| formula | symmetry | theory | remark | p-type doping limit above the VBM [eV] | n-type doping limit (E_CBM − EF) [eV] |
|---|---|---|---|---|---|
| beta-NaFeO2-type magnesium tin nitride | - | r²SCAN with HSE06 band edges | - | 1.14 | -0.59 |
| SrGaAlS4 | P4/nbm | r²SCAN with HSE06 band edges | only lower bounds | 0.58 | 0.27 |
| Janus SnSeS | P3m1 | r²SCAN+rVV10 with HSE06 band edges | - | 0.44 | -0.87 |
| strontium titanate (SrTiO3) | Imma | r²SCAN with HSE06 band edges | By its imaginary polar vibration the perfect crystal would distort at 0 K, and these numbers are for the undistorted form | 1.08 | -1.18 |